Crystal & Space group & Case & Functional & Electronic permittivity with the gap widened to HSE06's & Static permittivity with the gap widened to HSE06's \\
\hline
Mg₃ZnO₄ & Pm3̄m & carriers: electrons & PBEsol, with the gap widened to HSE06's & 3.3 & 12.9 \\
RbTlS₂ & I4/mcm & carriers: electrons & PBEsol, with the gap widened to HSE06's & 5.1 & 9.6 \\